DFT results

Within r2SCAN+rVV10, a neutral I vacancy (site 2 of 2) in MoTlOI4 in P1 (28-atom cell) (remark: not the ground state) is found to have a mean outward shift of the defect site's first shell of neighbours of 0.319 Å and a largest shift of a host atom of 0.372 Å.
Within r2SCAN with HSE06 band edges, Ta vacancy in TbTaO4 in C2/c (in the growth that favours it most) is found to have a formation energy with Fermi level in mid gap of 3.44 eV.
C24H16Cu4N30 in P-1 was studied in HSE06, where its calculated band gap equals 1.99 eV.
La₂CuTe₄ in No. 4 was studied in HSE06, where its calculated band gap with spin-orbit coupling equals 0.00 eV.
Zr₅Ti₂N₇ in No. 139 was studied in vdW-DF3-opt2, where its density of states within about 0.4 eV of the Fermi level equals 0.392 states/eV per atom.
ScGa₄AlSb₆ in No. 156 was studied in r2SCAN, where its lowest optical phonon at the zone centre (negative if imaginary) equals 18.48 cm⁻¹.
Within r2SCAN+rVV10, ordered Hf₀.₇₅Zr₀.₂₅O₂ in No. 1 is found to have a shear modulus of 118 GPa and a Young's modulus of 302 GPa.
MgCrAs in No. 38 was studied in r2SCAN, where its shear modulus equals 45 GPa and its Young's modulus equals 112 GPa.